Tm2Au2In (P4/mbm), (110) surface, ending in Tm over Au by DFT (r2SCAN) → work function 3.4 eV